[DFT-PBEsol] Ta5Ni6Sn6 (Cm): total magnetic moment = 0.00 μB/formula unit
[DFT-PBEsol] Sc2MnPt9 (I4/mmm) (remark: not the ground state): total magnetic moment = 4.05 μB/formula unit
[DFT-PBEsol] La2MgSi2S2 (R-3m): total magnetic moment = 0.00 μB/formula unit
[DFT-PBEsol] FeCo7 (Im-3m) (remark: the magnetic order is undecided): total magnetic moment = 14.60 μB/formula unit
[DFT-r2SCAN] YSc2Ir (Pnma): total magnetic moment = 0.27 μB/formula unit
[r²SCAN+rVV10] Cr15Ta16O84(SeO4) (R3m): total magnetic moment = 0.00 μB/formula unit
[DFT-PBEsol] La3Mg4Sn4 (Immm): total magnetic moment = 0.00 μB/formula unit
[DFT-r2SCAN] CaLaCr3O7 (P21) (remark: another spin order may be lower): total magnetic moment = 3.0 μB/formula unit
[DFT-r2SCAN] MnFeCd (Pnma) (remark: another spin order may be lower): total magnetic moment = 6.69 μB/formula unit
[DFT (LDA)] FeIn2S4 (I-42m) (remark: other calculations of this phase find no net moment): total magnetic moment = 4.00 μB/formula unit
[r²SCAN+U] Ni7Al2O10 (P-3m1) (remark: the magnetic order is undecided): total magnetic moment = 2.00 μB/formula unit
[DFT-r2SCAN] CeCoC2 (Cc) (remark: the magnetic order is undecided): total magnetic moment = 0.00 μB/formula unit
[DFT-PBE] SrRh6As4 (P-6m2): total magnetic moment = 0.00 μB/formula unit
[optB88-vdW] VFe2ZnN (P4/mmm) (remark: not the ground state): total magnetic moment = 1.93 μB/formula unit
[r²SCANh] Zn2W3O8 (R3m): total magnetic moment = 0.00 μB/formula unit
[DFT-r2SCAN] LaScC2 (C2/m): total magnetic moment = 0.00 μB/formula unit
[DFT-PBEsol] Fe3Co2Si3 (Cmmm) (remark: another spin order may be lower): total magnetic moment = 5.91 μB/formula unit
[r²SCAN+rVV10] hexagonal ReB2: total magnetic moment = 0.00 μB/formula unit
[DFT-PBEsol] LaZrTaO6 (P321): total magnetic moment = 0.00 μB/formula unit
[DFT-r2SCAN] MnCr2HfS6 (R3): total magnetic moment = 1.0 μB/formula unit
[DFT-r2SCAN] Rb2Pt3Au2 (R-3m): total magnetic moment = 0.00 μB/formula unit
[DFT-r2SCAN] LiCd2Ge (F-43m): total magnetic moment = 0.00 μB/formula unit
[DFT-r2SCAN] Sr7Pb2Be6Ti8O31 (C2): total magnetic moment = 0.00 μB/formula unit
[DFT-r2SCAN] monoclinic AlNbO4 (C2/m): total magnetic moment = 0.00 μB/formula unit
[DFT-PBE] Ag3O4 (Fm-3m): total magnetic moment = 0.00 μB/formula unit
[DFT-r2SCAN] CrMnFeSi (F-43m): total magnetic moment = 1.0 μB/formula unit
[DFT-r2SCAN] TiSn6O8 (P21/c): total magnetic moment = 0.00 μB/formula unit
[WC] Hf3TaFe4 (P4/mmm) (remark: other calculations of this phase find no net moment): total magnetic moment = 1.01 μB/formula unit
[DFT-PBE] cubic perovskite KZnF3 (Pm-3m): total magnetic moment = 0.00 μB/formula unit
[DFT-r2SCAN] K2NaSrCaY3Mn4O16 (P1) (remark: the magnetic order is undecided): total magnetic moment = 12.00 μB/formula unit
[DFT-r2SCAN] Ba2IrGa (Amm2): total magnetic moment = 0.00 μB/formula unit
[DFT-r2SCAN] Ti3N2 (P-3m1) (remark: the magnetic order is undecided): total magnetic moment = 0.57 μB/formula unit